Crystal & Symmetry & Theory & Result \\
\hline
V4ReMo3 & Fmmm & r2SCAN+rVV10 & unit-cell volume 453.2 Å³; number of atoms in the cell 32 \\
Mn2Fe2Co3Ni & P4/mmm & PBE & unit-cell volume (8 atoms) 95.04 Å³; volume per atom 11.88 Å³ \\
iridium fluoride (IrF$_{4}$) & Fdd2, orthorhombic & PET-OMat-S (machine-learned potential) & unit-cell volume 551.8 Å³; number of atoms in the cell 40; volume per atom 13.79 Å³ \\
In3Al2N2Sb3 & R3m & rMS-RPBEl & unit-cell volume (hexagonal axes, Z = 3) 743.5 Å³ \\
FrAt & Pm$\bar{3}$m, cubic & PET-MAD-S 1.6 (machine-learned potential) & unit-cell volume (2 atoms) 120.1 Å³ \\
magnesium titanium nitride (MgTiN$_{2}$) & P3m1, trigonal & r2SCAN & unit-cell volume (4 atoms) 43.57 Å³ \\
GdHBr & R$\bar{3}$m, rhombohedral & r2SCAN+rVV10 & unit-cell volume (hexagonal axes, 18 atoms) 376.2 Å³ \\
CoNi$_{3}$Cu$_{2}$ intermetallic & P2/m, monoclinic & EAM (force field) & unit-cell volume 67.39 Å³; number of atoms in the cell 6 \\
TaMo$_{3}$ intermetallic & Fm$\bar{3}$m, cubic & LDA & unit-cell volume (Z = 4) 247.1 Å³; volume per atom 15.45 Å³ \\
scandium titanium oxide (Sc$_{2}$Ti$_{2}$O$_{7}$) & C2/m, monoclinic & PBE+U & unit-cell volume (22 atoms) 295.6 Å³ \\
SrCa$_{3}$Zn$_{2}$ intermetallic & P4mm, tetragonal & HSE06 & unit-cell volume 197.6 Å³; number of formula units Z 1; volume per atom 32.93 Å³ \\
BaMg$_{3}$Ag$_{2}$ intermetallic & P6/mmm, hexagonal & r2SCAN & unit-cell volume 459.7 Å³; number of atoms in the cell 18 \\
barium calcium fluoride (BaCa$_{2}$F$_{6}$) & C2/m, monoclinic & PET-MAD-S 1.6+D3(BJ) (machine-learned potential) & unit-cell volume (Z = 2) 276.0 Å³; volume per atom 15.33 Å³ \\
beryllium manganese fluoride (BeMnF$_{4}$) & Cmcm, orthorhombic & PBE & unit-cell volume 303.8 Å³; number of formula units Z 4; volume per atom 12.66 Å³ \\
CaCu$_{3}$Si$_{2}$Ge$_{2}$O$_{12}$ & C2/m, monoclinic & PBEsol & unit-cell volume (40 atoms) 356.2 Å³; volume per atom 8.905 Å³ \\
Br$_{2}$ICl & C2/m, monoclinic & rVV10 & unit-cell volume 520.0 Å³; number of atoms in the cell 16 \\
yttrium cobalt telluride (Y$_{4}$CoTe) & P2$_{1}$/m, monoclinic & r2SCAN+rVV10 & unit-cell volume 324.7 Å³; number of atoms in the cell 12; volume per atom 27.06 Å³ \\
KNiO2 & P21/c & r2SCAN+U & unit-cell volume (Z = 2) 93.52 Å³ \\
CuAu-type InGaP$_{2}$ & - & MACE-MPA-0 (machine-learned potential) & unit-cell volume 95.10 Å³; number of formula units Z 1 \\
rubidium sodium silver selenide (RbNaAg$_{2}$Se$_{2}$) & C2/m, monoclinic & PBEsol & unit-cell volume (12 atoms) 391.5 Å³ \\
cesium potassium lanthanum oxide (CsKLa$_{2}$O$_{4}$) & P$\bar{6}$m2, hexagonal & MS-PBEl & unit-cell volume 162.9 Å³; number of atoms in the cell 8 \\
cesium calcium hydride (Cs$_{3}$Ca$_{2}$H$_{7}$) & Cmmm, orthorhombic & r2SCAN+rVV10 & unit-cell volume 504.5 Å³; number of atoms in the cell 24 \\
Ga$_{5}$P$_{4}$As & R3m, rhombohedral & GFN1-xTB (tight binding) & unit-cell volume (hexagonal axes) 683.1 Å³; number of formula units Z 3 \\
cubic perovskite KMgH$_{3}$ & - & HSE06 & unit-cell volume 64.00 Å³; number of formula units Z 1; volume per atom 12.80 Å³ \\
TaTiW2 & Fm-3m & vdW-DF2 & unit-cell volume 280.6 Å³; number of atoms in the cell 16 \\
SrGe2 & P-3m1 & r2SCAN & unit-cell volume (3 atoms) 76.04 Å³ \\
CdZn$_{2}$SeTe$_{2}$ & P3m1, trigonal & Stillinger-Weber (force field) & unit-cell volume 168.2 Å³; number of formula units Z 1; volume per atom 28.04 Å³ \\
bismuth cobalt sulfide (Bi$_{4}$CoS$_{7}$) & C2/m, monoclinic & r2SCAN & unit-cell volume 583.2 Å³; number of atoms in the cell 24 \\
Pd$_{5}$Bi intermetallic & Cmme, orthorhombic & r2SCAN & unit-cell volume 393.1 Å³; number of atoms in the cell 24 \\
Ni3Sn-type Ni$_{3}$Zr & - & PBEsol & unit-cell volume 101.0 Å³; number of formula units Z 2 \\
copper platinum antimonide (CuPtSb) & Cmce, orthorhombic & PET-OMAD-S (machine-learned potential) & unit-cell volume (24 atoms) 414.7 Å³ \\
L12 Ni$_{3}$Ge & - & HSE06 & unit-cell volume 43.95 Å³; number of formula units Z 1 \\